compound; symmetry; functional; remark; result
LiN3O4·2H2O; C2/c; r2SCAN+rVV10; -; elastic constant (C46) -1.9 GPa
CuNiS2; Cmc21; r²SCAN; -; "log moment slope with log volume 5.04; hydrostatic bulk modulus 87.8 GPa"
Pb2SeI2; R-3m; r2SCAN+rVV10; -; "nearest neighbours (Pb–Se) 3.09 Å; nearest neighbours (Pb–I) 3.22 Å"
Li4Ni3V2Sb3O16; Cm; r2SCAN+U; the magnetic order is undecided; net moment 0.2 μB/atom
K4O12SrU3; Im-3m; r²SCAN; -; "electrons per atom (filled shells, O 2p) 4.7; band centre from the valence band top (filled shells, O 2p) -1.94 eV"
MgSn3Sr; I-4m2; r²SCAN; -; "unscreened plasma energy of free electrons 3.47 eV; least unscreened plasma energy over polarisations 2.87 eV; lowest plasmon 11.84 eV; sunlight absorbed by an opaque piece 43 %; daylight through a 10 nm film 17 %; width of hyperbolic range 0.00 eV"
Fe7Ta6; R-3m; r²SCAN; -; bulk modulus 192 GPa
CuS4TiZr; Imma; r²SCAN; -; "bulk over shear modulus 2.45; longitudinal sound speed 5.84 km/s; transverse sound speed 3.00 km/s; mean sound speed 3.36 km/s; Debye temperature 375 K; minimum lattice thermal conductivity 0.93 W/(m K)"